Simulation summary

crystal	space group	functional	remark	result
Zn2TeSe	P-4m2	RPBE	-	unit cell volume 113.8 Å³; number of formula units Z 1
Ga2MnNi3	P-3m1	SevenNet-0 (machine-learned potential)	-	volume of the unit cell (6 atoms) 73.45 Å³
FeHf3Ir2	P4/mmm	r2SCAN	-	unit cell volume (Z = 1) 101.0 Å³
Rb4Pd2As3P	Pm	rev-vdW-DF2	-	volume of the conventional unit cell 301.5 Å³; number of formula units Z 1; volume per atom 30.15 Å³
B2Mn2Si	Cmmm	r2SCAN	-	volume of the unit cell (Z = 2) 90.90 Å³; volume per atom 9.090 Å³
NbPdZn2	P4/mmm	OFR2	doubtful: it relaxed to a cell whose proportions differ from the given one's by over 8%	unit cell volume 58.89 Å³; number of formula units Z 1; volume per atom 14.72 Å³
AsBrNi2	P-6m2	PBE	-	cell volume V 67.12 Å³; number of atoms in the cell 4; volume per atom 16.78 Å³
Cl6CsInSr	P312	vdW-DF3-opt2	-	volume of the unit cell (9 atoms) 318.8 Å³
Y2AsSb	P4/mmm	PBEsol	-	conventional cell volume 105.1 Å³; number of atoms in the cell 4; volume per atom 26.28 Å³
AsO4P	Pnma	r²SCAN+rVV10	-	cell volume (Z = 4) 297.4 Å³
Ga4HfMg3Ni8	Pm-3m	r2SCAN	-	volume of the unit cell (Z = 1) 205.6 Å³
MgPb2Sn2Te5	R3m	r2SCAN	-	volume of the unit cell (hexagonal axes, 30 atoms) 966.0 Å³; volume per atom 32.20 Å³